{"formula": "WNb2VO8", "sg": "Pm", "xc": "DFT-HSE06", "remark": "another spin order may be lower", "magnetic moment [μB per formula unit]": 2.66}